DFT results

We ran GGA-PBEsol on anatase HfO2 (space group I4_1/amd, tetragonal) and found that its minimum optical phonon frequency ω_min at the Γ point (imaginary modes negative) is 117.5 cm^-1, its orientationally averaged electronic relative permittivity εr,∞ is 4.140, its long-wavelength refractive index n∞ averaged over polarisation directions is 2.035 and its birefringence (ne − no) is -0.025. When HfO2 (phase not stated) is measured, the electronic permittivity is 4 (from refractive index squared) and the refractive index is 1.95 (infrared).
We ran PET-OMat-S (machine-learned potential) on Cd2ZnSe2Te (space group I-4m2) and found that its minimum optical phonon frequency ω_min at the Γ point (imaginary modes negative) is 34.35 cm^-1.
When hexagonal BCl3 (space group P6_3/m, hexagonal) (at 1 GPa) is calculated with PBEsol+D3, the minimum optical phonon frequency ω_min at the Γ point (imaginary modes negative) is 61.21 cm^-1.
When monoclinic V-Mo compound V7Mo2 (space group C2/m, monoclinic) is calculated with PET-OMat-S (machine-learned potential), the minimum optical phonon frequency ω_min at the Γ point (imaginary modes negative) is 74.91 cm^-1.
We ran PET-OMat-S (machine-learned potential) on cubic Cu3N ((001) in-plane biaxial strain of +2.25%) and found that its minimum optical phonon frequency ω_min at the Γ point (imaginary modes negative) is 92.15 cm^-1.
When tetragonal ordered YSc0.5In0.5N2 (space group P4/mmm, tetragonal) ((001) in-plane biaxial strain of -0.5%) is calculated with r2SCAN meta-GGA, the minimum optical phonon frequency ω_min at the Γ point (imaginary modes negative) is -151.9 cm^-1.
When epsilon1-Cu3Ge (space group Pmmn, orthorhombic) ((001) in-plane biaxial strain of -0.75%) is calculated with GGA-PBEsol, the minimum optical phonon frequency ω_min at the Γ point (imaginary modes negative) is 101.1 cm^-1.
When orthorhombic Ta-Mo-Au compound TaMoAu2 (space group Cmmm, orthorhombic) is calculated with GGA-PBEsol, the minimum optical phonon frequency ω_min at the Γ point (imaginary modes negative) is 61.08 cm^-1.
We ran GGA-PBEsol on tetragonal Rb2AlH5 (rubidium aluminum hydride) (space group P4/mmm, tetragonal) and found that its minimum optical phonon frequency ω_min at the Γ point (imaginary modes negative) is 71.60 cm^-1, its orientationally averaged electronic relative permittivity εr,∞ is 3.139, its long-wavelength refractive index n∞ averaged over polarisation directions is 1.772 and its birefringence (ne − no) is 0.131.
When orthorhombic Ti2Hf2CN (space group Cmmm, orthorhombic) is calculated with PET-OMAD-S (machine-learned potential), the minimum optical phonon frequency ω_min at the Γ point (imaginary modes negative) is 129.4 cm^-1.
When Ba2HfZrO6 (space group Fm-3m) is calculated with HSE06 hybrid DFT, the minimum optical phonon frequency ω_min at the Γ point (imaginary modes negative) is 44.21 cm^-1.
We ran GFN1-xTB (tight binding) on orthorhombic Nb (space group Fddd, orthorhombic) (at 3 GPa) and found that its minimum optical phonon frequency ω_min at the Γ point (imaginary modes negative) is 26.55 cm^-1.
When Rb2LuSbTe4 (space group P2/m) is calculated with GGA-PBEsol, the minimum optical phonon frequency ω_min at the Γ point (imaginary modes negative) is 36.87 cm^-1.
When tetragonal Ta-Pd compound Ta2Pd (space group P4/nmm, tetragonal) (sheared by +1.5% between the [001] and [100] axes) is calculated with PET-OMAD-S (machine-learned potential), the minimum optical phonon frequency ω_min at the Γ point (imaginary modes negative) is 77.07 cm^-1.
When trigonal Hg6SSe2Te3 (space group P3m1, trigonal) is calculated with GGA-PBEsol (remark: metallic, and in good metals electrons carry most of the heat; the lattice part leaves out scattering by electrons, so may be too high), the minimum optical phonon frequency ω_min at the Γ point (imaginary modes negative) is 13.93 cm^-1, the κl,avg (300 K) is 0.464 W m⁻¹ K⁻¹, the κ_lat ⊥ c at 300 K is 0.464 W m⁻¹ K⁻¹ and the orientation-averaged phonon thermal conductivity at 300 K for isotopically pure material is 0.465 W m⁻¹ K⁻¹.
We ran r2SCAN+D3(BJ) on monoclinic MgSnO3 (magnesium tin oxide) (space group P2_1/m, monoclinic) and found that its minimum optical phonon frequency ω_min at the Γ point (imaginary modes negative) is 89.06 cm^-1.